Computed values

Ba$_2$Nd$_2$Cu$_2$Ti$_2$O$_{11}$ in P4/mmm, #123 by r2SCAN+U -> highest spin magnetic moment μ$_{spin}$ in any atom-centred sphere with 4f moments left out 0.59 μ_B